CaGaC (P4/nmm) | DFT (PBEsol) | density of states within about 0.2 eV of the Fermi energy 0.770 states/eV per atom | Drude plasma energy ħω_p averaged over directions 4.137 eV | Drude ħω_p (ab-plane component) 4.895 eV | unscreened plasma frequency along c 1.845 eV | bulk resistivity × MFP, directional mean 11.62 10⁻¹⁶ Ω m² | ρ0λ within the basal plane 8.509 10⁻¹⁶ Ω m²
W (P6/mmm) | revPBE | density of states within about 0.2 eV of the Fermi energy 1.266 states/eV per atom | Fermi-surface average of vF 3.765 10⁵ m/s
HfPtSe4 (P2/m), at 8 GPa | r2SCAN+rVV10 (remark: doubtful) | density of states within about 0.2 eV of the Fermi energy 0.056 states/eV per atom
C3Nb4Ta2(100) slab (C2/m), 8.1 Å film | r2SCAN meta-GGA | density of states within about 0.2 eV of the Fermi energy 0.812 states/eV per atom
Mo2NbTi (Cmmm) | r2SCAN meta-GGA | density of states within about 0.2 eV of the Fermi energy 1.004 states/eV per atom | Fermi-surface average of vF 4.004 10⁵ m/s | GH 63.21 GPa | Young's modulus (Voigt–Reuss–Hill average) 171.7 GPa | Drude plasma energy ħω_p averaged over directions 6.462 eV | bulk resistivity × MFP, directional mean 6.760 10⁻¹⁶ Ω m²
InTe (Fm-3m) | r2SCAN meta-GGA | density of states within about 0.2 eV of the Fermi energy 0.485 states/eV per atom | Fermi-surface average of vF 9.358 10⁵ m/s
CaZn5 (P6/mmm), on the lattice of CaCu5 | DFT (PBE) | density of states within about 0.2 eV of the Fermi energy 0.294 states/eV per atom
Pt (Fm-3m), at 6 GPa | r2SCAN meta-GGA | density of states within about 0.2 eV of the Fermi energy 1.708 states/eV per atom | Fermi-surface average of vF 4.449 10⁵ m/s | Drude plasma energy ħω_p averaged over directions 9.049 eV | bulk resistivity × MFP, directional mean 3.544 10⁻¹⁶ Ω m²; vs experiment: Pt (Fm-3m) at ambient pressure: plasma energy 6.6 eV (300 K, infrared Drude fit)
TiHfCN (P4/mmm), +2% biaxial strain in the (001) plane, other dimensions held | AM05 | density of states within about 0.2 eV of the Fermi energy 0.289 states/eV per atom | Fermi-surface average of vF 6.773 10⁵ m/s
Cu2Se2Tl (I4/mmm) | optB88-vdW | density of states within about 0.2 eV of the Fermi energy 0.450 states/eV per atom
CrIP, 2D sheet | DFT-LDA | density of states within about 0.2 eV of the Fermi energy 0.745 states/eV per atom | spin polarization near the Fermi level 63.03 % | maximum local spin moment 1.908 Bohr magnetons
Ag (Fm-3m), at 5 GPa | SCC-DFTB (tight binding) | density of states within about 0.2 eV of the Fermi energy 0.325 states/eV per atom | Fermi-surface average of vF 11.93 10⁵ m/s